Simulation summary

monoclinic Li$_{2}$SO$_{4}$·H$_{2}$O (space group P2$_{1}$), structure relaxed at the r²SCAN level by B3LYP => calculated E$_{g}$^dir 7.96 eV
triclinic C$_{5}$H$_{9}$CuNO$_{5}$ (space group P$\bar{1}$) by r2SCAN+rVV10 shifted to the HSE06 gap => refractive index at 589 nm in a direction 17° from the b axis 1.56, index of refraction at 33° to the a-axis for a wavelength of 589 nm 1.60, refractive index at 589 nm at 44° to the c axis 1.73
Lu3Os4Si13 (space group Pm-3n) by r²SCAN => mean net atomic charge of Lu from Bader analysis 1.75 e, mean net atomic charge of Os from Bader analysis -1.94 e, mean net atomic charge of Si from Bader analysis 0.19 e
monoclinic CaMoO$_{5}$Zn (space group C2/m) by r2SCANh => heat of formation -2.3 eV atom⁻¹
rhombohedral CsHIn (space group R$\bar{3}$m) by r2SCAN+rVV10 => mean net atomic charge of Cs from Bader analysis 0.71 e, mean net atomic charge of In from Bader analysis -0.13 e, mean net atomic charge of H from Bader analysis -0.58 e
sigma-AlTa$_{2}$, +2.4% isotropic strain within the (110) plane by GGA-PBEsol => D(E) averaged from about 0.4 eV below to about 0.4 eV above E$_{F}$ 0.647 states/eV per atom, ΔE vs. the undeformed cell 19.95 meV per atom, avg. in-plane stress (+ = tension) 7.681 GPa
tetragonal AuGa$_{2}$ (space group I4/mmm), Sn replacing Ga (Sn$_{Ga}$), doped at 1 in 16, biaxially strained by -1% in the (001) plane by GGA-PBEsol => substitution energy 0.3 eV
orthorhombic CuNaTe$_{3}$Th (space group Cmcm) by r2SCAN+rVV10 => ΔE(VB1–VB2) 0.00 eV
monoclinic O$_{11}$Te$_{4}$Y$_{2}$ (space group C2/c) by r²SCAN => hole band mass in a direction inclined at 5° to [001] 1.1 m0, hole effective mass along [010] 5.7 m0, hole effective mass at 5° from the normal to the bc plane 6.8 m0
Pm-3m NbRh3(100) on Fd-3m Si(100) by r2SCAN+rVV10 => shortest interatomic distance across the interface 2.33 angstrom, interface dipole (ID) -0.54 eV
rhombohedral Ba$_{3}$IrNdO$_{6}$ (space group R$\bar{3}$c) by r²SCAN (remark: 4f levels left out) => formation energy relative to the convex hull 0.0 meV per atom, crystal density 7.66 g/cm^3, SOC-corrected formation energy -2.633 eV atom⁻¹
Ir3WO8 (space group Immm) by TPSS (remark: doubtful: it includes the strain energy of another functional's geometry) => heat of formation -1.0 eV atom⁻¹
orthorhombic Au$_{2}$CuIn$_{2}$MgY$_{3}$ (space group Amm2) by r²SCAN => elastic stiffness C44 41.7 GPa, elastic stiffness C55 58.0 GPa, elastic stiffness C66 58.7 GPa
orthorhombic BaHgSe$_{2}$ (space group Pmc2$_{1}$), F replacing Se (F$_{Se}$), at (0.5, 0.02, 0.28) on the 2b Wyckoff position by r2SCAN+rVV10 with HSE06 band edges => (+/-) thermodynamic transition level above the valence band edge 1.06 eV, (+/-) thermodynamic transition level below the conduction band edge 0.50 eV
trigonal PoS$_{6}$Sn$_{2}$ (space group P$\bar{3}$1m) by HSE => calculated E$_{g}$^dir 2.48 eV, calculated band gap with SOC 1.50 eV, calculated direct band gap with SOC 1.63 eV
antiperovskite La3InO (space group Pm-3m) by r2SCAN+rVV10 => real part of the dielectric function at 633 nm -8.5, imaginary part of the dielectric constant at a wavelength of 633 nm 19